Computed values

## BaSiO3 (Pbcm)
r2SCAN results
magnetic moment: 0.00 μB per formula unit

## Mg2InAsTe2 (P63mc, #186)
r²SCAN+rVV10 results
magnetic moment: 0.00 μB per formula unit

## Zr2CdZnAl4 (P4/mmm)
r2SCAN results
magnetic moment: 0.00 μB per formula unit

## BaMn2Bi2 (I4/mmm)
WC results
remark: not the ground state
magnetic moment: 7.70 μB per formula unit

## Pr5Ni19 (R-3m)
r2SCAN results
remark: 4f moments left out; the magnetic order is undecided
magnetic moment: 5.05 μB per formula unit

## Li2ZrWN4 (Pc, #7)
r2SCAN results
magnetic moment: 0.00 μB per formula unit

## CsMoF3 (Pm-3m, #221)
PBEsol results
remark: another spin order may be lower
magnetic moment: 3.86 μB per formula unit

## (C2H10N2)(Br2)Br2 (C2/m)
r²SCAN+rVV10 results
magnetic moment: 0.00 μB per formula unit

## Cs2LiAlCl6 (P-3m1, #164)
r²SCAN+rVV10 results
magnetic moment: 0.00 μB per formula unit

## LiLa3N (Pm-3m)
r²SCAN+rVV10 results
remark: the magnetic order is undecided
magnetic moment: 0.29 μB per formula unit

## YFe2Sn2 (I4/mmm, #139)
SCAN results
remark: another spin order may be lower
magnetic moment: 5.53 μB per formula unit

## Zr3Te2S4 (P3m1, #156)
r²SCAN+rVV10 results
magnetic moment: 0.00 μB per formula unit

## WRe3Se2Te6 (P3m1, #156)
LDA results
magnetic moment: 0.00 μB per formula unit

## Co5Ni2 (C2/m)
r2SCAN results
magnetic moment: 10.54 μB per formula unit

## Zn5TeS4 (I-4, #82)
r2SCAN results
magnetic moment: 0.00 μB per formula unit

## Dy4Te3S4 (C2/m, #12)
r2SCAN results
remark: 4f moments left out
magnetic moment: 0.00 μB per formula unit

## Ag3PuI2F6 (C2/m, #12)
r²SCAN+U results
magnetic moment: 3.0 μB per formula unit

## ZnIn2ZrS5 (P3m1, #156)
r²SCAN+rVV10 results
magnetic moment: 0.00 μB per formula unit

## EuFe2P2 (I4/mmm)
PBEsol results
remark: other calculations of this phase find no net moment
magnetic moment: 6.79 μB per formula unit

## TaV2C2 (Fddd, #70)
r2SCAN results
magnetic moment: 0.00 μB per formula unit

## EuPbHfTiO6 (F-43m)
PBE results
remark: another spin order may be lower
magnetic moment: 7.00 μB per formula unit

## Y2ThMn4Ge4 (I4/mmm, #139)
r2SCAN results
magnetic moment: 0.00 μB per formula unit

## LiGdO2 (C2/m, #12)
r2SCAN results
magnetic moment: 0.00 μB per formula unit

## TiB2O5 (Pnna, #52)
r²SCAN+rVV10 results
magnetic moment: 0.00 μB per formula unit

## Fe5Sn (Cmmm)
MVS results
magnetic moment: 13.11 μB per formula unit

## LaCr3Sn (P4/nmm, #129)
r2SCAN results
magnetic moment: 3.07 μB per formula unit

## VRh2O6 (P42/mnm, #136)
PBE+U results
magnetic moment: 0.00 μB per formula unit

## CsLiCl2 (P4/nmm, #129)
r2SCAN results
magnetic moment: 0.00 μB per formula unit

## antifluorite Ir2P
r2SCAN results
magnetic moment: 0.00 μB per formula unit

## TiCu (C2/m, #12)
PBE results
magnetic moment: 0.32 μB per formula unit

## Ca2MnV3O6 (C2/m, #12)
r2SCAN results
remark: the magnetic order is undecided
magnetic moment: 2.00 μB per formula unit

## LiTiSi2O6 pyroxene
r2SCAN results
remark: the magnetic order is undecided
magnetic moment: 1.0 μB per formula unit